- orthorhombic HgGe2O5 (space group No. 55), wavelength: 355, thickness: 2000, diameter: 80, bias: 5, gap: HSE06, bands: semilocal: a photodiode's simulation (drift-diffusion, with HSE06's gap and AMSET on r²SCAN's bands) photodiode bandwidth 5.60 GHz, quantum efficiency at 355 nm 100 %, bandwidth-efficiency product 5.58 GHz, saturation current density 497.7 A/cm²